Simulation summary

Ba3MgIr2O9 [P63/mmc] by DFT (r2SCAN) -> isochoric heat capacity (50 K) 66 J/(mol K), isochoric heat capacity (100 K) 148 J/(mol K), isochoric heat capacity (200 K) 253 J/(mol K), isochoric heat capacity (298 K) 304 J/(mol K), isochoric heat capacity (600 K) 354 J/(mol K), isochoric heat capacity (1000 K) 366 J/(mol K)
L12 VIr3, at 9 GPa by PBEsol+DMFT -> electronic heat capacity coefficient γ 5.188 mJ/(mol K²)